Sr2PdAu3Sb4 (P-4m2) / r²SCAN+rVV10 / Sr 4d contribution to N(E_F) in states per eV per Sr atom 0.24 / Pd 4d contribution to N(E_F) in states per eV per Pd atom 0.32 / Au 5d contribution to N(E_F) in states per eV per Au atom 0.099 / Sb 5s contribution to N(E_F) in states per eV per Sb atom 0.030 / Sb 5p contribution to N(E_F) in states per eV per Sb atom 0.41
Ba2CuF7 (C2/c) / r²SCAN / volume 15.8 A^3/atom
disilicon dinitride oxide (Cmc21), vanadium substitutional on silicon / r²SCAN with HSE06 band edges / number of unpaired spins in charge state +1 0.00 / number of unpaired spins in charge state 0 1 / number of unpaired spins in charge state -1 2 / number of unpaired spins in charge state -2 3
CaZnGe2O6 (C2/c) / r²SCAN / Ca phonon band center 234 cm⁻¹ / Zn phonon band center 187 cm⁻¹ / Ge phonon band center 298 cm⁻¹ / O phonon band center 465 cm⁻¹
TiTaN2 (R-3m) / r²SCAN / total magnetic moment per atom 0.00 μB per atom
Zn2Hg4Se5Te (P3m1), (10-10) in-plane biaxial strain of +2% / r²SCAN / E(ε) − E(0) 5.032 meV atom⁻¹ / mean in-plane stress σ_∥ (positive = tensile) 1.477 GPa
Si2CN4 (100) deposited on GeSe (100) / r²SCAN+rVV10 / work of separation per unit area 0.660 J m-2 / minimum interfacial distance 1.95 Å / interface dipole Δ 0.959 eV
FeMoCo16 (C2/m) / HISS / total magnetic moment per atom 1.88 μB per atom
ZnN2H4Te (P21) / r²SCAN+rVV10 / effective hole mass parallel to a 0.18 mₑ / effective hole mass parallel to b 0.94 mₑ
Ag2SnTe2Se (Cmc21) / r²SCAN+rVV10 / volume 31.0 A^3/atom
BaO (100) deposited on RuAs2 (101) / r²SCAN+rVV10 / work of separation per unit area 0.89 J m-2 / minimum interfacial distance 1.89 Å / interface dipole Δ -3.13 eV
Cu2SnSiS4 (I-42m), at the lattice parameters of Cu2CoSiS4 / PBEsol / near-Fermi-level density of states (DOS, window half-width ≈ 0.2 eV) 0.184 states/eV per atom
CsNa2BiBr6 (R3) / r²SCAN / directionally averaged hole effective mass (harmonic mean) 2.828 mₑ
Ca2PtGe (Amm2) / r²SCAN / DOS(E_F) 0.54 per eV per atom
BaIrPtS5O (P1) / r²SCAN / average distance d_avg from S to the 2 nearest atoms 2.347 Å
TaWV2S8 (P3m1) / LDA (remark: doubtful) / volume 16.8 A^3/atom